## orthorhombic NbNiTeSe (Pmna, No. 53)
r²SCAN+rVV10 results
density of states at the Fermi level: 0.42 per eV per atom

## HfTi2NiCu2Al3 (Amm2)
DFT (r2SCAN) results
density of states at the Fermi level: 0.42 per eV per atom

## tetragonal LaGa4 (I4/mmm, No. 139)
DFT (r2SCAN) results
density of states at the Fermi level: 0.30 per eV per atom

## hexagonal Ca2YZn6 (P6/mmm, No. 191)
DFT (r2SCAN) results
density of states at the Fermi level: 0.72 per eV per atom

## CsCl-type CaCd
DFT (r2SCAN) results
density of states at the Fermi level: 0.59 per eV per atom

## tetragonal Y2Sn3 (P4/m, No. 83)
DFT (r2SCAN) results
density of states at the Fermi level: 0.39 per eV per atom

## tetragonal Sc3Pd12Bi (P4/mmm, No. 123)
DFT (r2SCAN) results
density of states at the Fermi level: 0.38 per eV per atom

## tetragonal Ca2Ir3PtGa4 (P-4m2, No. 115)
DFT (r2SCAN) results
density of states at the Fermi level: 0.35 per eV per atom